Calculated properties

According to SevenNet-0 (machine-learned potential), orthorhombic lutetium indium germanide (Lu₂InGe) [Amm2] has a unit cell volume (Z = 2) of 192.5 Å³.
At the DFT-PBEsol level, tetragonal intermetallic CoRh₆Au [P4/mmm] (remark: not the ground state) shows a unit cell volume (8 atoms) of 109.0 Å³.
At the DFT-PBE level, Au2Cu2InBi [I4mm] shows a volume of the unit cell (Z = 2) of 237.3 Å³ and a volume per atom of 19.78 Å³.
According to r²SCAN+U, rhombohedral indium chromium fluoride (In₃Cr₄F₁₂) [R3̄m] has a unit cell volume (hexagonal axes, 57 atoms) of 850.4 Å³.
According to DFT (LDA), hexagonal CdS has a volume of the unit cell of 94.97 Å³ and a number of formula units Z of 2.
At the DFT (r2SCAN) level, tetragonal ordered CdS₀.₂₅Se₀.₅Te₀.₂₅ [I4̄2m] shows a cell volume of 470.1 Å³ and a number of atoms in the cell of 16.
At the r²SCAN+rVV10 level, orthorhombic intermetallic Ta₃Ru [Cmcm] shows a unit-cell volume (16 atoms) of 266.8 Å³.
According to GAM, tetragonal intermetallic MgPd₅Al₂ [I4/mmm] has a unit-cell volume of 247.6 Å³, a number of atoms in the cell of 16 and a volume per atom of 15.47 Å³.
According to DFT-PBE, tetragonal cesium palladium chloride (Cs₂PdCl₄) [P4/mmm] has a unit cell volume (7 atoms) of 274.1 Å³.
At the DFT-PBEsol level, trigonal B₂Al₄N₅P [P3m1] shows a unit-cell volume (Z = 1) of 122.5 Å³.
At the rVV10 level, Tl2ICl [Pm] shows a volume of the unit cell of 143.1 Å³ and a number of formula units Z of 1.
According to DFT-PBEsol, orthorhombic Ag₃ICl₂ [Cmcm] has a cell volume V of 545.8 Å³ and a number of atoms in the cell of 24.
According to DFT-PBE, trigonal calcium aluminum silicide (CaAl₂Si₂) [P3̄m1] has a volume of the unit cell (Z = 1) of 106.1 Å³ and a volume per atom of 21.21 Å³.
According to r²SCAN+U, cubic rubidium lithium iron fluoride (Rb₂LiFeF₆) [Fm3̄m] has a conventional cell volume (40 atoms) of 551.6 Å³ and a volume per atom of 13.79 Å³.
At the PBEsol+U level, tetragonal sodium lithium chromium oxide (NaLiCrO₄) [I4̄] shows a unit cell volume (Z = 2) of 209.1 Å³.
At the DFT-PBEsol level, trigonal In₂AlN₂Sb [P3m1] shows a unit cell volume (12 atoms) of 223.4 Å³.
At the PET-MAD-S 1.6 (machine-learned potential) level, monoclinic ordered In₀.₅Ga₀.₅S₀.₂₅Te₀.₇₅ [Cm] shows a unit-cell volume (16 atoms) of 416.0 Å³ and a volume per atom of 26.00 Å³.
At the SCAN level, cubic magnesium platinum arsenide (MgPtAs) [F4̄3m] shows a unit cell volume of 215.6 Å³, a number of formula units Z of 4 and a volume per atom of 17.97 Å³.
According to DFT (r2SCAN), AuGeN [R-3m] has a unit cell volume (hexagonal axes) of 262.4 Å³, a number of formula units Z of 6 and a volume per atom of 14.58 Å³.
At the PBE0 level, trigonal calcium magnesium platinum oxide (Ca₇Mg₄PtO₁₂) [P3m1] shows a cell volume V of 289.4 Å³, a number of atoms in the cell of 24 and a volume per atom of 12.06 Å³.
At the DFT (r2SCAN) level, hexagonal intermetallic Lu₇Pt₃ [P6₃mc] shows a unit-cell volume (Z = 2) of 496.6 Å³ and a volume per atom of 24.83 Å³.
According to DFT-PBEsol, orthorhombic ordered Hg₀.₇₅Zn₀.₂₅S [Amm2] has a unit cell volume (16 atoms) of 381.3 Å³ and a volume per atom of 23.83 Å³.
At the DFT-PBEsol level, Mn2ZrSnO6 [R3] (remark: not the ground state) shows a conventional cell volume (hexagonal axes) of 359.6 Å³ and a number of formula units Z of 3.
At the DFT (r2SCAN) level, pyrite-type CuS₂ shows a volume of the conventional unit cell (Z = 4) of 193.6 Å³.
According to DFT (LDA), Zr3RuZn2 [P4/mmm] has a unit cell volume of 101.8 Å³ and a number of atoms in the cell of 6.
At the SevenNet-l3i5 (machine-learned potential) level, trigonal intermetallic Sr₄Li₄AlSn₃ [P3m1] shows a cell volume (Z = 1) of 345.1 Å³.
At the WC level, tetragonal intermetallic LaCdGa₂Al₄ [P4/mmm] shows a unit cell volume of 163.7 Å³ and a number of atoms in the cell of 8.
At the DFT (r2SCAN) level, hexagonal Nd₃CuGeS₇ [P6₃] shows a unit cell volume (Z = 2) of 526.3 Å³ and a volume per atom of 21.93 Å³.
According to DFT (r2SCAN), monoclinic silver bismuth selenide (Ag₃BiSe₄) [C2/m] has a unit cell volume of 372.3 Å³ and a number of atoms in the cell of 16.
According to DFT (r2SCAN), Nb6VGa [Pm-3] has a cell volume of 137.8 Å³ and a number of formula units Z of 1.
At the DFT-PBEsol level, tetragonal ordered Sc₀.₂₅In₀.₂₅Al₀.₅N [P4̄m2] shows a unit cell volume of 100.2 Å³ and a number of atoms in the cell of 8.
According to DFT-PBE, orthorhombic vanadium rhenium boride (V₅Re₂B₈) [Immm] has a unit cell volume of 272.7 Å³ and a number of formula units Z of 2.